formula, symmetry, system, method, mean isomer shift against CaSnO3 or SnO2 [mm/s]
tetragonal La2Ni3PdSn4, "P-4m2, #115", tin-119 Mössbauer spectra, r²SCAN, 1.72